Calculated properties

[derived from HSE06, and from the study of self-trapping (r2SCAN, with the carrier's self-interaction removed), with any spin-orbit correction] BaMoSiO6 (Fddd): theoretical bandgap with any SOC correction, minus the depth of the electron polaron level = 2.39 eV